Calculated properties

formula  space group  functional  remark  B/G  v_l [km/s]  S-wave velocity V_S [km/s]  mean sound velocity v_m [km/s]  θ_D [K]  minimum lattice thermal conductivity κ_min [W/(m·K)]  experiment
barium platinum phosphide Ba6PtP  C2/m  r2SCAN+rVV10  metallic, and in good metals electrons carry most of the heat  1.64  2.30  1.34  1.48  118  0.20  -
MgBeSi2As4  I-4  DFT (r2SCAN)  -  1.68  5.87  3.38  3.75  404  0.92  -
silver aluminum tin sulfide Ag2Al2SnS6  C2/m  DFT (r2SCAN)  -  2.32  3.79  1.98  2.22  235  0.55  -
titanium bismuth nitride Ti6Bi2N  P-3m1  DFT (r2SCAN)  metallic, and in good metals electrons carry most of the heat  2.94  4.57  2.21  2.49  289  0.76  -
Ba6As2PN  P21/c  r2SCAN+rVV10  -  2.66  3.30  1.65  1.85  169  0.34  -
FeGaAl intermetallic  Pmmm  DFT (r2SCAN)  metallic, and in good metals electrons carry most of the heat  1.54  6.15  3.63  4.02  480  1.2  -
H2O  Cmc21  r2SCAN+rVV10  -  2.92  4.65  2.26  2.54  352  1.1  H2O (hexagonal ice, P63/mmc): longitudinal speed of sound = 3.99 km/s; H2O (ice, P63/mmc): transverse speed of sound = 1.93 km/s (polycrystal, 244.75 K, natural ice sheet, field measurement, seismic refraction), Debye temperature = 299 K (from elastic constants, sound velocities)
potassium tetrathioarsenate (K3AsS4)  Pnma  r2SCAN+rVV10  -  1.81  3.85  2.17  2.42  238  0.50  -
barium ditelluride (BaTe2)  I4/mcm  r2SCAN+rVV10  -  1.85  3.19  1.79  1.99  176  0.33  -
Ag5SeF2  Cm  DFT (r2SCAN)  metallic, and in good metals electrons carry most of the heat  6.22  3.16  1.15  1.31  151  0.46  -
HfZr2Zn6 intermetallic  P6/mmm  DFT (r2SCAN)  metallic, and in good metals electrons carry most of the heat  1.57  5.12  3.01  3.33  387  0.94  -
chromium molybdenum fluoride Cr2MoF8  C2/m  r2SCAN+U  metallic, and in good metals electrons carry most of the heat  2.60  5.23  2.64  2.96  378  1.1  -